compound, space group, method, result
AgFeRh4Al2, P4/mmm, DFT-PBEsol, cell volume 109.4 Å³; number of atoms in the cell 8
BaCu2Sn2, C2/m, DFT (r2SCAN), cell volume (10 atoms) 243.5 Å³
HgCoF4, Pbcn, PBE+U, cell volume 341.5 Å³; number of atoms in the cell 24
Sc2Ir, I4/mmm, DFT-PBE, cell volume 121.8 Å³; number of formula units Z 2